DFT results

Formula & Symmetry & System & Theory & Mean Mn–neighbor distance (6 nearest neighbors) [Å] & Mean Fe–neighbor distance (6 nearest neighbors) [Å] \\
\hline
AlCoFeMnSc₂ & P2/m, monoclinic & superlattice with a 2 + 2 repeat & DFT-PBEsol & 2.465 & 2.454 \\